DFT results

- PbS$_{3}$ [P2$_{1}$/m], p-type carriers: HSE06 + spin-orbit coupling Seebeck coefficient at 300 K (doping 1e+18 per cm³) 386 μV/K, Seebeck coefficient at 300 K (doping 1e+19 per cm³) 198 μV/K, Seebeck coefficient at 300 K (doping 1e+20 per cm³) 61 μV/K, Seebeck coefficient at 300 K (doping 1e+21 per cm³) 32 μV/K
- Sr4(BO3)2(O2) [P-1]: r2SCAN energy above hull 53 meV/atom, cohesive energy 5.85 eV/atom, density 4.00 g/cm³
- GeS$_{2}$ [P4$_{1}$2$_{1}$2]: PBEsol0 calculated band gap 3.55 eV [experiment: GeS2 (amorphous): optical gap 3.07 eV]
- YNiAl [P$\bar{6}$2m]: r2SCAN mean interband ε2 from 800 to 2500 nm 29